First-principles data

crystal	symmetry	theory	result
Ni$_2$PdTiGe$_2$	P4mm	PET-OMat-S (machine-learned potential)	unit cell volume (Z = 1) 84.75 Å³; volume per atom 14.13 Å³
Ni$_2$CoTi	Amm2	DFT (r2SCAN)	conventional cell volume 366.1 Å³; number of formula units Z 8
Sr3Pd2As3	Cmcm	DFT (PBEsol)	volume of the unit cell 765.6 Å³; number of atoms in the cell 32
Sc2ZnO4	R3m	SOGGA11	cell volume V (hexagonal axes) 266.5 Å³; number of formula units Z 3; volume per atom 12.69 Å³
Zr3CrAl2C2	P3m1	DFT (r2SCAN)	unit cell volume 128.6 Å³; number of atoms in the cell 8
B$_2$H$_2$S$_3$	P$\bar{1}$	r2SCAN+D4	unit-cell volume (14 atoms) 217.7 Å³; volume per atom 15.55 Å³
Co$_9$EuGe$_4$	I4/mcm	PBE+U	conventional cell volume 742.6 Å³; number of atoms in the cell 56
niobium diselenide	Fmm2	DFT-LDA	cell volume V (12 atoms) 253.7 Å³; volume per atom 21.14 Å³
Zn$_5$Mg$_2$O$_7$	Imm2	rigid-ion Morse (force field)	cell volume V 330.0 Å³; number of formula units Z 2; volume per atom 11.79 Å³
Ni$_2$HfLa	Amm2	DFT (PBEsol)	conventional cell volume (Z = 2) 147.3 Å³
CsCl-type zirconium cobalt	-	DFT (PBEsol)	conventional cell volume (2 atoms) 30.86 Å³; volume per atom 15.43 Å³
RhSm$_2$Ca$_5$	R$\bar{3}$m	DFT (PBEsol)	unit-cell volume (hexagonal axes, Z = 3) 877.9 Å³